DFT results

Formula, Space group, Method, Result
ScRu2Si2, Pbcm, r2SCAN meta-GGA, cell volume V 292.2 Å³; number of atoms in the cell 20
Li3In2, R-3m, PET-OMAD-S (machine-learned potential), cell volume V (hexagonal axes) 276.3 Å³; number of formula units Z 3
La2ScAlO6, P4/mmm, DFT (PBE), cell volume V 122.2 Å³; number of atoms in the cell 10; volume per atom 12.22 Å³
ScPtO4, P-1, r2SCAN meta-GGA, cell volume V (6 atoms) 73.27 Å³; volume per atom 12.21 Å³
KTlCa2Br6, R3, r2SCAN meta-GGA, cell volume V (hexagonal axes) 1052 Å³; number of atoms in the cell 30; volume per atom 35.07 Å³
Ge5Si3, P3m1, GFN1-xTB (tight binding), cell volume V 186.6 Å³; number of formula units Z 1
BaAsO3, Fm-3m, vdW-DF2, cell volume V (40 atoms) 589.7 Å³
ReP2O7, R-3, r2SCAN meta-GGA, "cell volume V (hexagonal axes, 30 atoms) 410.4 Å³"
V2Te, I4/mmm, MS2, cell volume V 94.05 Å³; number of atoms in the cell 6; volume per atom 15.68 Å³
BaSrCdCl6, Imm2, HSE06 hybrid DFT, cell volume V 510.6 Å³; number of formula units Z 2
Ti2Ge3Si, Pmma, r2SCAN meta-GGA, cell volume V 187.4 Å³; number of atoms in the cell 12
SbS2, P21, r²SCAN+D3(BJ), cell volume V (Z = 8) 575.7 Å³; volume per atom 23.99 Å³
NaLaHf2O6, Fm-3m, DFT (PBEsol), cell volume V (40 atoms) 532.9 Å³
Rb2CdO2, I4/mmm, DFT (PBEsol), cell volume V (10 atoms) 240.0 Å³
Sr3GaN3, P6_3/m, r²SCAN+rVV10, cell volume V 265.0 Å³; number of formula units Z 2
Sc5PtAu4, P4/mmm, r2SCAN meta-GGA, cell volume V (10 atoms) 190.4 Å³